DFT results

VLiK2Cl6 [C2/m]
functional: r2SCAN+U+rVV10
total magnetic moment: 0.00 μB per formula unit

MnPSe3 [C2/m]
functional: r2SCAN+rVV10
remark: not the ground state
total magnetic moment: 5.00 μB per formula unit

GaPtMn2 [Pmmm]
functional: TPSS
total magnetic moment: 0.00 μB per formula unit

Co2Rh2CuB2 [Cmmm]
functional: r²SCAN
remark: the magnetic order is undecided
total magnetic moment: 0.00 μB per formula unit

HfCdCu2O4 [P-3m1]
functional: r²SCAN
total magnetic moment: 0.17 μB per formula unit

Ba3CdCr4P8O32 [P1]
functional: r2SCAN+U
remark: the magnetic order is undecided
total magnetic moment: 8.00 μB per formula unit

RuZrSr2O6 [I4/m]
functional: HSE06
remark: another spin order may be lower
total magnetic moment: 2.0 μB per formula unit

MgMn4Ge [Pmc21]
functional: PBE
remark: another spin order may be lower
total magnetic moment: 0.68 μB per formula unit

GeNb3Te6 [Pnma]
functional: r2SCAN+rVV10
total magnetic moment: 0.00 μB per formula unit

ZrMg3Sc2 [P4/mmm]
functional: r²SCAN
total magnetic moment: 0.26 μB per formula unit

silver(I) telluride (Ag2Te) [I4132]
functional: PBE
total magnetic moment: 0.00 μB per formula unit

TaGdNaKO5 [P4/nmm]
functional: PBEsol
total magnetic moment: 7.00 μB per formula unit

CuZnP2O7 [C2/c]
functional: BEEF-vdW
remark: another spin order may be lower
total magnetic moment: 1.00 μB per formula unit

LiCaSb [P63/mmc]
functional: r²SCAN
total magnetic moment: 0.00 μB per formula unit

tetragonal bilayer strontium ruthenate
functional: AM05+U
total magnetic moment: 3.80 μB per formula unit

TlMnF4 [C2/c]
functional: r2SCAN+rVV10
remark: the magnetic order is undecided
total magnetic moment: 4.00 μB per formula unit